Simulation summary

[r2SCAN+D4] monoclinic antimony triiodide: total magnetic moment = 0.00 μB/formula unit
[r2SCAN] Nb6Fe7Al16 (Fm-3m): total magnetic moment = 2.86 μB/formula unit
[r2SCAN] RbTaB2O6 (Pmn21, #31): total magnetic moment = 0.00 μB/formula unit
[PBEsol] MnFe4Pd2Ni3 (P4mm, #99) (remark: another spin order may be lower): total magnetic moment = 17.40 μB/formula unit
[r2SCAN] BaCdC8 (Pmmm): total magnetic moment = 0.00 μB/formula unit
[r2SCAN] Ag4CdP12 (Pbcn, #60): total magnetic moment = 0.00 μB/formula unit
[r2SCAN+rVV10] CsTl4BrF4 (Cmcm, #63): total magnetic moment = 0.00 μB/formula unit
[r2SCAN] K3BaSbTe (P-6m2, #187): total magnetic moment = 0.00 μB/formula unit
[HSE06] Mg4Mo2O9 (P-3c1, #165): total magnetic moment = 0.00 μB/formula unit
[PBE] V6GaSi (Pm-3, #200): total magnetic moment = 1.07 μB/formula unit
[r2SCAN] Pd6Au2O9 (C2/c, #15): total magnetic moment = 0.00 μB/formula unit
[r2SCAN] YTh2H6 (P-62m, #189): total magnetic moment = 0.00 μB/formula unit
[r2SCAN] AcPtAl (P213, #198): total magnetic moment = 0.00 μB/formula unit
[r2SCAN] Ca2LaSn (P4/mmm, #123): total magnetic moment = 0.00 μB/formula unit
[r2SCAN] Pd6S (P-31c, #163): total magnetic moment = 0.00 μB/formula unit
[r2SCAN] Cs2KFe2O4 (Cc, #9) (remark: another spin order may be lower): total magnetic moment = 9.0 μB/formula unit
[r2SCAN] CaGa2Al2 (I4/mmm, #139): total magnetic moment = 0.00 μB/formula unit
[r2SCAN] SrMg2Ga2N4 (Cm, #8): total magnetic moment = 0.00 μB/formula unit
[r2SCAN] MgSiN (P-3m1, #164): total magnetic moment = 0.00 μB/formula unit
[r2SCAN] YNiC (P42/mmc, #131): total magnetic moment = 0.00 μB/formula unit
[r2SCAN] V2PN (P63/mmc, #194): total magnetic moment = 0.00 μB/formula unit
[r2SCAN] CaCu (P21/m, #11): total magnetic moment = 0.00 μB/formula unit
[PBE] Mn3Fe3Sn2 (P-6m2, #187) (remark: another spin order may be lower): total magnetic moment = 11.98 μB/formula unit
[r2SCAN] RhBi2 (Pa-3): total magnetic moment = 0.00 μB/formula unit
[r2SCAN] AlTi3N5 (P63/mmc, #194): total magnetic moment = 0.00 μB/formula unit
[r2SCAN+rVV10] HfZrSn2O6 (P21/m): total magnetic moment = 0.00 μB/formula unit
[PBE] kesterite Cu2ZnGeS4 (I-4): total magnetic moment = 0.00 μB/formula unit
[r2SCAN] tephroite (manganese(II) orthosilicate): total magnetic moment = 0.00 μB/formula unit
[r2SCAN+rVV10] Na2SrTh2Mg4P4N2S (I4/mmm, #139): total magnetic moment = 0.00 μB/formula unit
[r2SCAN] Li3FeZrN3 (R3m, #160): total magnetic moment = 0.00 μB/formula unit
[PBEsol] Mn3Pb (P63/mmc, #194) (remark: another spin order may be lower): total magnetic moment = 4.84 μB/formula unit
[r2SCAN] GdCuAl4Ge2 (R-3m, #166) (remark: another spin order may be lower): total magnetic moment = 7.12 μB/formula unit